Calculated properties

* Li3Cl2At (Imm2), +2.4% biaxial strain in the (001) plane: r2SCAN strain energy per atom 1.151 meV per atom, average in-plane stress (tensile positive) 0.281 GPa
* a-Ge-Se-S-Sb (24 at.% Se, 23 at.% S and 13 at.% Sb, balance Ge): r2SCAN (remark: a learned potential made the glass) DC dielectric constant 19.430
* ordered CuGaTe0.5S1.5 (No. 5): strained cells' stresses (r2SCAN) P-wave modulus (AMSET input) 122 GPa
* Ga5HO8 (No. 186), T/K = 300: r2SCAN frequency at 50% cumulative lattice thermal conductivity 72 1/cm, frequency at 90% cumulative lattice thermal conductivity 188 1/cm
* amorphous aluminum niobium hafnium oxide (Nb/(Al+Nb+Hf) = 0.29, Hf/(Al+Nb+Hf) = 0.27): r2SCAN+rVV10 (remark: a learned potential made the glass) dens. 5.54 g/cm^3
* tungsten rhenium carbide WRe3C4 (No. 187): r2SCAN formation enthalpy 0.08 eV/atom
* Cs(UO2)2(C2O4)2(OH)·H2O (No. 11): r2SCAN+U Vzz(Cs) 3.38 ×10²¹ V/m², cesium electric field gradient (EFG) asymmetry parameter 0.38, abs(CQ) for Cs 0.281 MHz, highest pure quadrupole resonance frequency of cesium 0.059 MHz, Vzz(U) 110 ×10²¹ V/m², uranium electric field gradient (EFG) asymmetry parameter 0.04
* lanthanum indium oxide La2InO2 (No. 139): r2SCAN percent expansion of the a axis for 1% volume expansion 0.26, relative change in cell parameter c (%) for a relative volume change of 1% 0.49
* lanthanum americium nitride La4AmN5 (No. 79): r2SCAN magnitude of ms(Am) with SOC 5.05 Bohr magnetons
* copper indium titanium sulfide CuInTiS4 (No. 74), n-type carriers: HSE06 + spin-orbit coupling peak thermoelectric power factor per relaxation time at room temperature for a thermopower magnitude of 100 μV/K or more 3.3 ×10¹⁰ W/(m K² s)
* Ag2KO3PS (No. 8): r2SCAN calculated Eg 1.75 eV
* Ba3SrSn2O6 (P-3m1), holes: HSE06 + spin-orbit coupling 900 K Seebeck coefficient when doped to 1e+18 carriers per cubic centimeter 642 μV/K, 900 K Seebeck coefficient when doped to 1e+19 carriers per cubic centimeter 444 μV/K, 900 K Seebeck coefficient when doped to 1e+20 carriers per cubic centimeter 253 μV/K, 900 K Seebeck coefficient when doped to 1e+21 carriers per cubic centimeter 102 μV/K
* ordered RuTe0.5Se1.5 (No. 6): HSE06 calculated monolayer bandgap Eg 1.39 eV
* TaRuNiCu (Pmmm), -2.4% biaxial strain in the (001) plane, other dimensions held: PBEsol (remark: without LO-TO splitting) highest phonon wavenumber at q = 0 (without LO–TO splitting) 284 1/cm
* platinum manganese selenide PtMnSe4 (No. 10): HSE12s (remark: not the ground state) magnetic moment per atom 0.51 μ_B/atom
* Cu2MgS3SeSi (No. 8), F-for-S substitution, Wyckoff position 2a at (0.89, 0, 0.73), chemical potentials most favourable to the defect: r2SCAN with HSE06 band edges formation energy at the VBM for charge state +1 0.89 eV, formation energy at the VBM for charge state -1 4.08 eV
* cinnabar-type mercury(II) selenide: r2SCAN+rVV10 formation enthalpy -0.25 eV/atom [measured: HgSe (α, F-43m): formation enthalpy = -60 kJ/mol (298.15 K, third-law evaluation, gas flow vapour pressure)]
* calcium magnesium selenide CaMgSe2 (No. 63), at the lattice parameters of CaMgS2: DD-RSH-CAM calculated direct gap Eg,dir 3.735 eV
* MnCoAl2 (I4/mmm): PBEsol ρel-ph (T = 300 K, lowest-resistivity direction) 25.40 micro-ohm cm, magnitude of the average transport spin polarization (electron–phonon scattering only) 0.00 %, highest spin polarisation of the phonon-limited conductivity along any direction 0.00 %
* scandium cobalt silicide Sc3Co2Si3 (No. 63): r2SCAN Si a-axis RMS displacement at 298 K 0.065 angstrom, rms displacement of Si along the b axis at 298 K 0.075 angstrom, rms thermal displacement of Si atoms parallel to c at 298 K 0.070 angstrom
* C2Cs2NaO6 (No. 166): r2SCAN C 2p partial density of states at the Fermi level per eV per C atom 0.001, O 2p partial density of states at the Fermi level per eV per O atom 1.32
* intermetallic Ba2AgAu4Zn3 (No. 115): r2SCAN density of states at the Fermi level with spin-orbit coupling 0.41 per eV per atom
* rubidium iron ruthenium arsenide RbFeRuAs2 (No. 119): r2SCAN average volume per atom 22.0 Å^3/atom
* intermetallic Ti2AuIn (No. 123): r2SCAN density of states at the Fermi level with spin-orbit coupling 0.56 per eV per atom
* SeSnTe2 (No. 63): r2SCAN+rVV10 Vzz(Sn) -2.10 ×10²¹ V/m², tin electric field gradient (EFG) asymmetry parameter 0.04, Vzz(Se) -10.8 ×10²¹ V/m², selenium electric field gradient (EFG) asymmetry parameter 0.28
* intermetallic In9Ga2Bi (No. 123): r2SCAN volume-normalised absorption cross-section of a small spherical particle in water over 400–700 nm 4.6 μm²/μm³, volume-normalised absorption cross-section of a small spherical particle in water over 700–1350 nm 1.2 μm²/μm³
* monocalcium gallate (CaGa2O4) (No. 33), interstitial H atom, growth conditions most conducive to defect formation: r2SCAN with HSE06 band edges formation energy at the VBM for charge state +1 -2.32 eV, formation energy at the VBM for charge state -1 6.03 eV
* Hf3Ni3Sb4 (I-43d): r2SCAN formation enthalpy -0.60 eV/atom
* ordered Mg0.8Cd0.2Te (No. 156): r2SCAN ordinary index of refraction no (E ⊥ c) 2.316, refractive index for polarisation parallel to the c-axis 2.319
* As2In3LiS2 (No. 115): r2SCAN reciprocal of the direction-averaged inverse hole effective mass 0.228 m₀
* indium(II) sulfide (InS) (No. 187): r2SCAN and r2SCAN+rVV10 (remark: signs depend on the cell's orientation) linear electrooptic coefficient r22 (ionic term) 0.22 pm/V
* Ti5MoMn4 (P4/mmm): r2SCAN mass per unit volume 6.11 g/cm^3